DFT results

La₃GeSeS [#5] by BEEF-vdW => unit-cell volume (12 atoms) 345.0 Å³
Li₂CsICl₂ [#11] by r2SCAN+rVV10 => conventional cell volume (12 atoms) 359.5 Å³, volume per atom 29.96 Å³
ZrLuF₇ [#18] by r2SCAN => cell volume V (18 atoms) 257.0 Å³, volume per atom 14.28 Å³
CoFe [I41/amd] by PBEsol => unit cell volume 86.43 Å³, number of atoms in the cell 8, volume per atom 10.80 Å³
Ba₂TaO₆B [#63] by r2SCAN => unit cell volume (40 atoms) 614.4 Å³, volume per atom 15.36 Å³
ScLiK₂I₃Br₃ [#8] by PET-OMat-S (machine-learned potential) => volume of the unit cell 693.7 Å³, number of formula units Z 2
Zr4PtCu [Cmmm] by HSE06 => unit cell volume 236.9 Å³, number of atoms in the cell 12
PdFeZrSi₂ [#119] by PET-OMat-S (machine-learned potential) => unit cell volume (10 atoms) 148.3 Å³